DFT results

- triclinic Ba2PbSn2S5 (P-1): r2SCAN+rVV10 total spin moment per formula unit 0.00 μB
- cubic TaFe4Au (F-43m): PBEsol+SOC total spin moment per formula unit 6.22 μB
- AgHgSI (Pna21): r2SCAN+rVV10 total spin moment per formula unit 0.00 μB
- orthorhombic Cu2Ga2Te3S (Fmm2): r2SCAN+rVV10 total spin moment per formula unit 0.00 μB
- trigonal CsZr2As3 (P-3m1): r2SCAN total spin moment per formula unit 0.00 μB
- Cs2NiCo3F12 (C2/m): r2SCAN+U total spin moment per formula unit 3.00 μB
- LaPt2Al3 (P6/mmm): r2SCAN total spin moment per formula unit 0.00 μB
- tetragonal LiVN2F4 (I-4): r2SCAN total spin moment per formula unit 0.00 μB